First-principles data

Compound; Symmetry; Method; Result
K2(OH)Br; P2_1/m; DFT-r2SCAN; "elastic constant (C44) 17.3 GPa; elastic constant (C55) 7.8 GPa; elastic constant (C66) 6.4 GPa; elastic constant (C15) 2.6 GPa; elastic constant (C25) -2.3 GPa; elastic constant (C35) -3.9 GPa"
Mg4Rh3Ag; I4/mmm; DFT-r2SCAN; "nearest neighbours (Mg–Rh) 2.66 Å; nearest neighbours (Mg–Ag) 2.76 Å"